Calculated properties

Formula  Space group  Functional  Remark  Result
CsBa₂PBr₂  P-6m2, hexagonal  LDA  -  volume of the unit cell 219.9 Å³; number of atoms in the cell 6
RuC  F-43m  HSE06  -  volume of the unit cell (Z = 4) 91.20 Å³
TiPt₂Al  P4mm, tetragonal  LDA  -  volume of the unit cell (Z = 1) 60.54 Å³
Y₆Rh₂C  P2₁/c, monoclinic  r²SCAN  -  volume of the unit cell (Z = 2) 437.6 Å³; volume per atom 24.31 Å³
TiO₂  Pnma, orthorhombic  Buckingham (force field)  doubtful: it relaxed to a cell whose proportions differ from the given one's by over 8%  volume of the unit cell (12 atoms) 206.5 Å³; volume per atom 17.21 Å³
B2 SnTe  -  MS2  -  volume of the unit cell (2 atoms) 54.27 Å³
WCu₄  C2/m, monoclinic  r2SCAN+rVV10  -  volume of the unit cell 125.7 Å³; number of formula units Z 2
NaCl-type GaTe  -  MACE-MPA-0 (machine-learned potential)  -  volume of the unit cell (8 atoms) 207.6 Å³
EuLi2Ag3  Cmmm  SevenNet-0 (machine-learned potential)  -  volume of the unit cell (Z = 2) 253.0 Å³
K₄MgFeSe₄  I222, orthorhombic  r²SCAN  -  volume of the unit cell 603.0 Å³; number of formula units Z 2
HfSiTe  P4/nmm, tetragonal  vdW-DF-cx  -  volume of the unit cell (Z = 2) 130.4 Å³; volume per atom 21.73 Å³
Sr₂GaNbO₆  Fm-3m, cubic  r²SCAN  -  volume of the unit cell 491.7 Å³; number of formula units Z 4
Al4BN4P  Cm  PET-OMat-S (machine-learned potential)  -  volume of the unit cell 218.1 Å³; number of atoms in the cell 20
CaCN₂  I-42d, tetragonal  PBEsol  -  volume of the unit cell (32 atoms) 608.1 Å³
ZrTiSSe₃  Cm, monoclinic  HSE06+D3(BJ)  -  volume of the unit cell 259.0 Å³; number of atoms in the cell 12
KLiI₂  P4/mmm, tetragonal  PBE  -  volume of the unit cell 153.0 Å³; number of formula units Z 1